Simulation summary

With PET-MAD-S 1.6 (machine-learned potential), we obtain for rock-salt SnS a unit cell volume (Z = 4) of 197.9 Å³.
Calculations on CaF2 in Fm-3m, No. 225 with DFT-LDA yield a unit cell volume of 150.6 Å³ and a number of atoms in the cell of 12.
With r2SCAN meta-GGA, we obtain for NaHfO(AsO4) in C2/c, No. 15 a unit cell volume of 428.2 Å³, a number of formula units Z of 4 and a volume per atom of 13.38 Å³.
Calculations on Cs2CuBi in Cmcm, No. 63 with GGA-PBEsol yield a unit cell volume of 645.3 Å³ and a number of formula units Z of 4.
With r2SCAN meta-GGA, we obtain for Cu3Mg2In3Si4S16 in P-4, No. 81 a unit cell volume of 621.0 Å³ and a number of formula units Z of 1.
Calculations on Pd8Si in P-31m, No. 162 with r2SCAN meta-GGA yield a unit cell volume (Z = 1) of 131.0 Å³.
Calculations on MoSBr in F-43m with vdW-DF yield a unit cell volume (48 atoms) of 1072 Å³.
Calculations on Ni2Ru3 in Immm, No. 71 with GGA-PBEsol yield a unit cell volume (10 atoms) of 122.9 Å³ and a volume per atom of 12.29 Å³.